DFT results

Calculations on Pb<sub>6</sub>STe<sub>5</sub> (space group P-3m1) with DFT-PBEsol yield a lowest optical phonon at the zone centre (negative if imaginary) of 26.30 cm⁻¹. Calculations on Heusler MnFe<sub>2</sub>Si (under +1.2% shear between [110] and [001]) with DFT-PBEsol yield a lowest optical phonon at the zone centre (negative if imaginary) of 246.7 cm⁻¹. Calculations on ordered Cd<sub>0.25</sub>Zn<sub>0.75</sub>S<sub>0.75</sub>Se<sub>0.25</sub> (space group Pmm2) with DFT-PBEsol yield a lowest optical phonon at the zone centre (negative if imaginary) of 50.15 cm⁻¹, a mean electronic relative permittivity of 6.543 and a long-wavelength refractive index (mean over directions) of 2.558. With DFT-r2SCAN, we obtain for YSi<sub>2</sub>TaS<sub>8</sub> (space group I-4m2) a lowest optical phonon at the zone centre (negative if imaginary) of -65.56 cm⁻¹, a mean electronic relative permittivity of 8.295 and a long-wavelength refractive index (mean over directions) of 2.880. Calculations on Rh<sub>2</sub>Ga<sub>2</sub>Ge (space group P-3m1) with SevenNet-0 (machine-learned potential) yield a lowest optical phonon at the zone centre (negative if imaginary) of 94.66 cm⁻¹. With PET-OMAD-S+D3(BJ) (machine-learned potential), we obtain for SbF<sub>3</sub> (space group Ama2) (1.5 GPa) a lowest optical phonon at the zone centre (negative if imaginary) of 70.52 cm⁻¹. With PET-OMat-S (machine-learned potential), we obtain for CuSn (space group P6/mmm) a lowest optical phonon at the zone centre (negative if imaginary) of 51.65 cm⁻¹. Calculations on Ti<sub>2</sub>TaC<sub>2</sub> (space group C2/c) with MACE-MPA-0 (machine-learned potential) yield a lowest optical phonon at the zone centre (negative if imaginary) of 119.8 cm⁻¹.